Simulation summary

Calculations on InGaAlAs3 (0 1 0) [Cm, No. 8] (8.2 Å thick layer) with revPBE (remark: doubtful: it includes the strain energy of another functional's geometry) yield a surface energy of 0.5 J/m^2.

With HSE06 hybrid DFT, we obtain for RbF3 [I4_1/amd, No. 141] a calculated minimum direct energy gap of 4.47 eV.

With r2SCAN meta-GGA, we obtain for Cu3Cr3S4I4 [R3m, No. 160] (remark: the magnetic order is undecided) a net spin moment of 0.6 Bohr magnetons per atom.

With PET-OMat, quasi-harmonic to first order (on a structure that the potential relaxed and DFT didn't), we obtain for MnFeBe4 [P-3m1, No. 164] a direction-averaged linear CTE at 300 K (MLIP) of 11.6 ppm/°C, a MLIP-predicted mean CLTE, 300 K to 1000 K of 14.4 ppm/°C, a Grüneisen parameter γ at 300 K (MLIP) of 1.54, an αa(300 K) from a machine-learned interatomic potential of 12.5 ppm/°C, a MLIP-predicted axial thermal expansion coefficient αb at 300 K of 12.5 ppm/°C and a MLIP-predicted c-axis CTE at 300 K of 9.7 ppm/°C.